First-principles data

## AgC3N4H2 (space group Pna21)
r2SCAN, of the electrons alone, at long wavelengths results
optical birefringence: 0.368
refraction index: 1.843

## beta-Ga2O3 (space group C2/m)
r2SCANh, of the electrons alone, at long wavelengths results
optical birefringence: 0.035
refraction index: 1.899
expt.: refractive index 1.84 (single crystal, at 980 nm, lower of two values)

## Ba(O2)2 (space group P-1)
PBE0, of the electrons alone, at long wavelengths results
optical birefringence: 0.098
refraction index: 1.579

## CdZn2S3 (space group Cc)
r2SCANh, of the electrons alone, at long wavelengths results
optical birefringence: 0.012
refraction index: 2.284

## chalcopyrite CuAlS2 (space group I-42d)
r2SCANh, of the electrons alone, at long wavelengths results
optical birefringence: 0.023
refraction index: 2.358
expt.: refractive index 2.4 (chalcopyrite)

## tetragonal spinel CuCr2O4
HSE06, on the structure from r2SCAN+U, of the electrons alone, at long wavelengths results
optical birefringence: 0.065
refraction index: 2.316

## La14Ti12O45 (space group P-3)
r2SCANh, of the electrons alone, at long wavelengths results
optical birefringence: 0.090
refraction index: 2.287